Simulation summary

- Hf$_{2}$CrCN$_{2}$ (space group I4mm): DFT-PBE (remark: another spin order may be lower) net magnetic moment 2.65 μB per formula unit